DFT results

MACE-MPA-0 (machine-learned potential) predicts that PbZnSeTe (space group R3m, No. 160) has a volume of the unit cell (hexagonal axes, Z = 3) of 413.8 Å³.

rVV10 predicts that GaO (space group Imm2) has a volume of the unit cell (8 atoms) of 128.2 Å³ and a volume per atom of 16.02 Å³.

DFT (r2SCAN) gives Mg₂Hf₂Ti (space group I4/mmm, No. 139) a volume of the unit cell (10 atoms) of 211.3 Å³.

DFT (PBEsol) predicts that BaTe₂S (space group P-42₁m, No. 113) has a volume of the unit cell (Z = 2) of 251.4 Å³ and a volume per atom of 31.43 Å³.